First-principles data

Task: estimate the DFT-r2SCAN result for MnCuZn₆ (P4/mmm, no. 123).
Answer: lowest optical phonon at the zone centre (negative if imaginary) 90.68 cm⁻¹

Q: What does MACE-MPA-0 (machine-learned potential) give for Hf₂PdNi₃Al₂ (P3m1, no. 156)?
A: The lowest optical phonon at the zone centre (negative if imaginary) is 82.08 cm⁻¹.